First-principles data

MgIn2S4 (Fd-3m), Li on Mg's site
functional: r²SCAN with HSE06 band edges
remark: further charges may be stable
(3+/-) thermodynamic transition level above the valence band edge: 0.68 eV
(3+/-) thermodynamic transition level below the conduction band edge: 2.07 eV